Simulation summary

At the r²SCAN level, Sc2ZnAl9 [P4/mmm] shows a main component V_zz of the EFG tensor at Zn of 1.91 ×10²¹ V/m², a quadrupole asymmetry parameter for zinc of 0.00, an absolute value of the nuclear quadrupole coupling constant of zinc of 5.62 MHz and a highest ν_NQR(Zn) of 1.69 MHz.

According to r²SCANh, Hg₂ZnTe₃ [Cc, monoclinic] has a net magnetic moment μ of 0.00 μ_B/atom.